Compound	Symmetry	Theory	Result
trigonal In6NAs5	P3m1	r2SCAN	unit-cell volume (12 atoms) 315.0 Å³
trigonal ordered Ba0.5Ca0.5CuSi	P-3m1	PBEsol	unit-cell volume (6 atoms) 131.5 Å³
rhombohedral Hf4SiC5	R3m	rev-vdW-DF2	unit-cell volume (hexagonal axes) 436.1 Å³; number of atoms in the cell 30
LuFeCo	P4122	r2SCAN	unit-cell volume (12 atoms) 183.0 Å³
ZrNi2Ag3	P6/mmm	HSE03	unit-cell volume (6 atoms) 100.4 Å³
cubic Sc6Al2NO	Fm-3m	SevenNet-0 (machine-learned potential)	unit-cell volume 691.3 Å³; number of formula units Z 4
tetragonal USb2	P4/nmm	PBEsol	unit-cell volume (Z = 2) 153.7 Å³
ZnPd2SiO5	P4/nmm	r2SCAN	unit-cell volume 204.3 Å³; number of formula units Z 2; volume per atom 11.35 Å³
trigonal Co5Pt2Cu	P3m1	EAM (force field)	unit-cell volume 96.23 Å³; number of formula units Z 1; volume per atom 12.03 Å³
tetragonal ZrNbGe2Sb2	P4mm	rev-vdW-DF2	unit-cell volume 124.2 Å³; number of formula units Z 1
trigonal Sc3Ga5BAl3N12	P31m	LDA	unit-cell volume (Z = 1) 264.9 Å³
rhombohedral Sn2La3BiPb2O12	R3	PBEsol	unit-cell volume (hexagonal axes, Z = 3) 947.4 Å³
ScPd6Ge2	P-62m	r2SCAN	unit-cell volume 138.9 Å³; number of atoms in the cell 9; volume per atom 15.43 Å³
trigonal TlGa3Al2P6	P3m1	GFN1-xTB (tight binding)	unit-cell volume 281.5 Å³; number of atoms in the cell 12
trigonal Ir7GeSi	P3m1	MACE-MPA-0 (machine-learned potential)	unit-cell volume 134.6 Å³; number of formula units Z 1; volume per atom 14.95 Å³
tetragonal Ca2La4Sn2CN	I4/mmm	r2SCAN	unit-cell volume 531.8 Å³; number of formula units Z 2